{"compound": "Rh4Al", "space_group": "I4/m", "method": "DFT-r2SCAN", "C11 [GPa]": 362, "C12 [GPa]": 188, "C13 [GPa]": 196, "C33 [GPa]": 344, "C44 [GPa]": 152, "C66 [GPa]": 132}
{"compound": "MgSb", "space_group": "Pbca", "method": "r2SCAN+rVV10", "C44 [GPa]": 19.4, "C55 [GPa]": 15.6, "C66 [GPa]": 27.2}
{"compound": "Sr₃TeSe₂", "space_group": "Immm", "method": "r2SCAN+rVV10", "C44 [GPa]": 19.7, "C55 [GPa]": 43.9, "C66 [GPa]": 20.2}
{"compound": "Pt₂Ni₅", "space_group": "C2/m", "method": "DFT-r2SCAN", "C11 [GPa]": 340, "C12 [GPa]": 181, "C13 [GPa]": 141, "C22 [GPa]": 316, "C23 [GPa]": 186, "C33 [GPa]": 348}
{"compound": "SnAgLaSr", "space_group": "F4̄3m", "method": "DFT-r2SCAN", "C11 [GPa]": 74.3, "C12 [GPa]": 31.7, "C44 [GPa]": 24.9}
{"compound": "NiZr2N2", "space_group": "I4/mmm", "method": "DFT-r2SCAN", "C11 [GPa]": 418, "C12 [GPa]": 173, "C13 [GPa]": 134, "C33 [GPa]": 446, "C44 [GPa]": 114, "C66 [GPa]": 203}
{"compound": "PbK₂O₂", "space_group": "P1̄", "method": "DFT-r2SCAN", "C24 [GPa]": -1.7, "C25 [GPa]": 0.2, "C26 [GPa]": -1.0, "C34 [GPa]": 3.0, "C35 [GPa]": 0.9, "C36 [GPa]": -0.5}
{"compound": "Al₂NbSc", "space_group": "P4/mmm", "method": "DFT-r2SCAN", "C11 [GPa]": 164, "C12 [GPa]": 88.0, "C13 [GPa]": 94.9, "C33 [GPa]": 135, "C44 [GPa]": 109, "C66 [GPa]": 65.0}
{"compound": "FeTi₄P₆O₂₄", "space_group": "P1̄", "method": "r2SCAN+U", "C45 [GPa]": -5.0, "C46 [GPa]": -5.0, "C56 [GPa]": -4.2}
{"compound": "Al₃Co₂Ti", "space_group": "P4/mmm", "method": "DFT-r2SCAN", "C11 [GPa]": 254, "C12 [GPa]": 83.0, "C13 [GPa]": 109, "C33 [GPa]": 218, "C44 [GPa]": 142, "C66 [GPa]": 120}
{"compound": "C5H4MnN2O5", "space_group": "P21", "method": "r2SCAN+rVV10", "C46 [GPa]": -0.1}
{"compound": "C₄H₁₂N₂S₂Zn", "space_group": "C2/c", "method": "r2SCAN+rVV10", "C46 [GPa]": -0.9}
{"compound": "C22H34CoN2O20Zn", "space_group": "P-1", "method": "r2SCAN+U+rVV10", "C44 [GPa]": 19.7, "C55 [GPa]": 10.4, "C66 [GPa]": 6.2, "C14 [GPa]": -2.0, "C15 [GPa]": 2.6, "C16 [GPa]": 0.7}
{"compound": "Ga₂Pd₂MgLa", "space_group": "P3̄m1", "method": "DFT-r2SCAN", "C11 [GPa]": 162, "C12 [GPa]": 69.7, "C13 [GPa]": 54.9, "C33 [GPa]": 125, "C44 [GPa]": 32.4, "C14 [GPa]": 22.5}
{"compound": "HfNbMn4", "space_group": "F-43m", "method": "DFT-r2SCAN", "C11 [GPa]": 202, "C12 [GPa]": 33.0, "C44 [GPa]": 91.4}
{"compound": "Rb₂In₂Te₆O₁₆", "space_group": "P1̄", "method": "DFT-r2SCAN", "C45 [GPa]": 4.7, "C46 [GPa]": 0.2, "C56 [GPa]": 0.5}
{"compound": "CoLaGeN", "space_group": "P4/nmm", "method": "DFT-r2SCAN", "C11 [GPa]": 219, "C12 [GPa]": 99.8, "C13 [GPa]": 100, "C33 [GPa]": 270, "C44 [GPa]": 75.2, "C66 [GPa]": 79.3}
{"compound": "Ga₂RhCoLa", "space_group": "P2₁/m", "method": "DFT-r2SCAN", "C44 [GPa]": 42.4, "C55 [GPa]": 42.0, "C66 [GPa]": 44.1, "C15 [GPa]": -8.7, "C25 [GPa]": 8.0, "C35 [GPa]": -8.5}
{"compound": "ZrHg3", "space_group": "Pm-3m", "method": "DFT-r2SCAN", "C11 [GPa]": 104, "C12 [GPa]": 90.5, "C44 [GPa]": 44.4}
{"compound": "In₂RuZr₆", "space_group": "P6̄2m", "method": "DFT-r2SCAN", "C11 [GPa]": 159, "C12 [GPa]": 82.4, "C13 [GPa]": 74.1, "C33 [GPa]": 159, "C44 [GPa]": 51.7}
{"compound": "Fe₂CoSe₄", "space_group": "C2/m", "method": "DFT-r2SCAN", "C11 [GPa]": 27.2, "C12 [GPa]": 20.5, "C13 [GPa]": 22.7, "C22 [GPa]": 107, "C23 [GPa]": 38.2, "C33 [GPa]": 62.6}
{"compound": "CrCuBaSe₃", "space_group": "P2₁/m", "method": "DFT-r2SCAN", "C11 [GPa]": 62.3, "C12 [GPa]": 34.2, "C13 [GPa]": 39.8, "C22 [GPa]": 118, "C23 [GPa]": 27.8, "C33 [GPa]": 103}
{"compound": "WTaSc₂C₄", "space_group": "P2/m", "method": "DFT-r2SCAN", "C44 [GPa]": 201, "C55 [GPa]": 200, "C66 [GPa]": 204, "C15 [GPa]": -20.6, "C25 [GPa]": 21.2, "C35 [GPa]": -0.8}
{"compound": "Ca3Ga2As4", "space_group": "Pnnm", "method": "DFT-r2SCAN", "C11 [GPa]": 60.9, "C12 [GPa]": 31.6, "C13 [GPa]": 31.0, "C22 [GPa]": 108, "C23 [GPa]": 36.5, "C33 [GPa]": 118}
{"compound": "C₅H₉ErN₂O₈", "space_group": "C222₁", "method": "r2SCAN+rVV10", "C44 [GPa]": 17.6, "C55 [GPa]": 19.8, "C66 [GPa]": 11.0}
{"compound": "PrCoC2", "space_group": "Cc", "method": "DFT-r2SCAN", "C44 [GPa]": 71.5, "C55 [GPa]": 69.9, "C66 [GPa]": 91.3, "C15 [GPa]": 0.4, "C25 [GPa]": 2.1, "C35 [GPa]": 0.9}
{"compound": "BaPd5Si2", "space_group": "Immm", "method": "DFT-r2SCAN", "C44 [GPa]": 24.8, "C55 [GPa]": 53.7, "C66 [GPa]": 46.0}
{"compound": "Pt₂CoHf", "space_group": "P4/mmm", "method": "DFT-r2SCAN", "C11 [GPa]": 318, "C12 [GPa]": 160, "C13 [GPa]": 160, "C33 [GPa]": 375, "C44 [GPa]": 124, "C66 [GPa]": 166}
{"compound": "La2Ir2Ag", "space_group": "Immm", "method": "DFT-r2SCAN", "remark": "elastically unstable", "C11 [GPa]": 131, "C12 [GPa]": 82.3, "C13 [GPa]": 62.1, "C22 [GPa]": 132, "C23 [GPa]": 47.8, "C33 [GPa]": 154}
{"compound": "CoFe₂V₃P₆O₂₄", "space_group": "P1", "method": "r2SCAN+U", "C24 [GPa]": -10.9, "C25 [GPa]": 0.1, "C26 [GPa]": -23.4, "C34 [GPa]": -13.7, "C35 [GPa]": -21.1, "C36 [GPa]": -0.6}
{"compound": "C₁₀H₇Br₂NO₂", "space_group": "P1̄", "method": "r2SCAN+rVV10", "C24 [GPa]": -2.1, "C25 [GPa]": 0.2, "C26 [GPa]": -0.3, "C34 [GPa]": 4.3, "C35 [GPa]": 0.4, "C36 [GPa]": 0.8}
{"compound": "ZnNa₂SiO₄", "space_group": "Pc", "method": "DFT-r2SCAN", "C11 [GPa]": 132, "C12 [GPa]": 39.4, "C13 [GPa]": 70.2, "C22 [GPa]": 125, "C23 [GPa]": 84.3, "C33 [GPa]": 132}